DFT results

RbAgSnBi2 (space group P-3m1) | PET-MAD, harmonic, on a structure that the potential relaxed and DFT didn't | MLIP highest zone-center phonon frequency without the non-analytical correction 152 cm⁻¹ | MLIP-predicted frequency of the softest cell-doubling mode (negative for an unstable mode) -24 cm⁻¹ | largest imaginary phonon frequency from a machine-learning potential (given as negative, 0 if none) -24 cm⁻¹ | MLIP maximum phonon frequency 167 cm⁻¹